Computed values

According to r²SCAN, hafnium zirconium carbide (HfZr3C2) (R-3m) has a net moment per formula unit of 0.00 μB. According to r²SCAN, magnesium zinc oxide (MgZn3O4) (R3m) has a net moment per formula unit of 0.00 μB. At the HSE level, cadmium zinc sulfide (CdZnS2) (Pna21) shows a net moment per formula unit of 0.00 μB. According to r2SCAN+rVV10, K6BiH2Br (Pmn21) has a net moment per formula unit of 0.00 μB. According to PBE+U, mercury cobalt oxide (HgCo5O8) (F-43m) (remark: another spin order may be lower) has a net moment per formula unit of 3.00 μB. According to r²SCAN, MgY2MnB (P4/mmm) (remark: another spin order may be lower) has a net moment per formula unit of 2.17 μB. According to r²SCAN, monoclinic MoO2 (P21/c) has a net moment per formula unit of 0.00 μB. According to HSE03, FeCuOTe (P3m1) (remark: not the ground state) has a net moment per formula unit of 4.25 μB. According to LDA, RbMnSb (P4/nmm) has a net moment per formula unit of 0.00 μB. According to LDA, the Pu-Zn compound PuZn2 (Fd-3m) (remark: other calculations of this phase find no net moment) has a net moment per formula unit of 5.26 μB. At the PW91 level, the Fe-Co-Pt-Ni compound FeCoPtNi (Pmmm) shows a net moment per formula unit of 5.65 μB. According to HSEsol, potassium gold indium antimonide (K2AuInSb2) (Pmm2) has a net moment per formula unit of 0.00 μB. According to PBE0, A15 AlNb3 has a net moment per formula unit of 0.00 μB. At the r²SCAN level, Nb8Os (I4/mmm) shows a net moment per formula unit of 0.00 μB. At the GGA-PBE level, the Ta-Ti compound TaTi3 (Fm-3m) shows a net moment per formula unit of 1.20 μB. At the SCAN level, the Ni-Pd-In compound Ni2PdIn (P4/mmm) (remark: another spin order may be lower) shows a net moment per formula unit of 0.87 μB. According to GGA-PBEsol, iron vanadium oxide (FeVO4) (Cmmm) (remark: other calculations of this phase find no net moment) has a net moment per formula unit of 1.56 μB. According to GGA-PBEsol, titanium iridium tin oxide (Ti6IrSnO) (Pmn21) has a net moment per formula unit of 0.00 μB. According to r²SCAN, the V-Au-Al compound V9Au2Al (Pmmm) has a net moment per formula unit of 0.14 μB. At the r2SCAN+rVV10 level, Cr2CBr2 (P-3m1) shows a net moment per formula unit of 0.00 μB. At the r²SCAN level, MgPa4O10 (I4/m) shows a net moment per formula unit of 2.00 μB. At the r2SCAN+U level, NiNb2O6 (P42/mnm) shows a net moment per formula unit of 0.00 μB. According to GGA-PBEsol, Na3AsS4 (P-421c) has a net moment per formula unit of 0.00 μB. According to HSE, KCoF3 (P4/mmm) has a net moment per formula unit of 0.00 μB.